Computed values

r2SCAN+rVV10 run on Hg2ZnTe3 (space group Cc, #9) finished: phonon entropy at 50 K = 76.2 J/(mol K), phonon entropy at 100 K = 148.2 J/(mol K), phonon entropy at 200 K = 241.2 J/(mol K), phonon entropy at 298 K = 298.8 J/(mol K), phonon entropy at 600 K = 402.0 J/(mol K), phonon entropy at 1000 K = 478.2 J/(mol K)
DFT (r2SCAN) run on MgInAlO4 (space group P4122, #91) finished: phonon entropy at 50 K = 4.2 J/(mol K), phonon entropy at 100 K = 19.6 J/(mol K), phonon entropy at 200 K = 63.0 J/(mol K), phonon entropy at 298 K = 107.1 J/(mol K), phonon entropy at 600 K = 208.6 J/(mol K), phonon entropy at 1000 K = 292.6 J/(mol K)
DFT (r2SCAN) run on Li3PS4 (space group Pmn21, #31) finished: phonon entropy at 50 K = 16.0 J/(mol K), phonon entropy at 100 K = 52.0 J/(mol K), phonon entropy at 200 K = 126.4 J/(mol K), phonon entropy at 298 K = 187.2 J/(mol K), phonon entropy at 600 K = 313.6 J/(mol K), phonon entropy at 1000 K = 412.0 J/(mol K)
r2SCAN+rVV10 run on P2S7 (space group P-1, #2) finished: phonon entropy at 50 K = 32.4 J/(mol K), phonon entropy at 100 K = 83.7 J/(mol K), phonon entropy at 200 K = 173.7 J/(mol K), phonon entropy at 298 K = 243.0 J/(mol K), phonon entropy at 600 K = 384.3 J/(mol K), phonon entropy at 1000 K = 495.0 J/(mol K)
r2SCAN+U run on NiPtO4 (space group Cmmm, #65) finished: phonon entropy at 50 K = 4.2 J/(mol K), phonon entropy at 100 K = 20.4 J/(mol K), phonon entropy at 200 K = 61.8 J/(mol K), phonon entropy at 298 K = 99.6 J/(mol K), phonon entropy at 600 K = 186.6 J/(mol K), phonon entropy at 1000 K = 258.6 J/(mol K)
DFT (r2SCAN) run on MgZn2O3 (space group Cc) finished: phonon entropy at 50 K = 7.8 J/(mol K), phonon entropy at 100 K = 29.4 J/(mol K), phonon entropy at 200 K = 75.6 J/(mol K), phonon entropy at 298 K = 117.6 J/(mol K), phonon entropy at 600 K = 207.6 J/(mol K), phonon entropy at 1000 K = 280.8 J/(mol K)
r2SCAN+U run on 12R-Ba4CeMn3O12 finished: phonon entropy at 50 K = 44 J/(mol K), phonon entropy at 100 K = 138 J/(mol K), phonon entropy at 200 K = 318 J/(mol K), phonon entropy at 298 K = 464 J/(mol K), phonon entropy at 600 K = 774 J/(mol K), phonon entropy at 1000 K = 1018 J/(mol K)
DFT (r2SCAN) run on Sr2CaWO6 (space group P21/c) finished: phonon entropy at 50 K = 18 J/(mol K), phonon entropy at 100 K = 65 J/(mol K), phonon entropy at 200 K = 156 J/(mol K), phonon entropy at 298 K = 229 J/(mol K), phonon entropy at 600 K = 383 J/(mol K), phonon entropy at 1000 K = 505 J/(mol K)
DFT (r2SCAN) run on Ca3Al2P4 (space group C2/c) finished: phonon entropy at 50 K = 14.4 J/(mol K), phonon entropy at 100 K = 61.2 J/(mol K), phonon entropy at 200 K = 159.3 J/(mol K), phonon entropy at 298 K = 234.0 J/(mol K), phonon entropy at 600 K = 381.6 J/(mol K), phonon entropy at 1000 K = 493.2 J/(mol K)
r2SCAN+rVV10 run on BiSb3Te6 (space group R3m, #160) finished: phonon entropy at 50 K = 99 J/(mol K), phonon entropy at 100 K = 229 J/(mol K), phonon entropy at 200 K = 389 J/(mol K), phonon entropy at 298 K = 486 J/(mol K), phonon entropy at 600 K = 659 J/(mol K), phonon entropy at 1000 K = 786 J/(mol K)
DFT (r2SCAN) run on FeP4 (space group C2221) finished: phonon entropy at 50 K = 1.5 J/(mol K), phonon entropy at 100 K = 12.0 J/(mol K), phonon entropy at 200 K = 50.0 J/(mol K), phonon entropy at 298 K = 85.5 J/(mol K), phonon entropy at 600 K = 163.0 J/(mol K), phonon entropy at 1000 K = 224.0 J/(mol K)
r2SCAN+rVV10 run on RbKS (space group Pnma, #62) finished: phonon entropy at 50 K = 22.5 J/(mol K), phonon entropy at 100 K = 55.5 J/(mol K), phonon entropy at 200 K = 100.8 J/(mol K), phonon entropy at 298 K = 129.3 J/(mol K), phonon entropy at 600 K = 180.6 J/(mol K), phonon entropy at 1000 K = 218.7 J/(mol K)